Simulation summary

| compound | space group | system | functional | result | expt. |
|---|---|---|---|---|---|
| HfAu | P4/nmm | - | r2SCAN | a-axis length 3.485 angstrom; c-axis lattice parameter 6.320 angstrom | a = 3.46 Å (TiCu type (B11)) |
| GeBiTe3 | P-1 | Ga-for-Ge substitution (Ga_Ge), substitution level 1/6 | r2SCAN | a-axis length 4.358 angstrom; length of lattice vector b 6.198 angstrom; c-axis lattice parameter 12.29 angstrom; average distance from the dopant site to its 6 nearest neighbors 3.076 angstrom; per-atom volume change ΔV/V_0 2.015 % | - |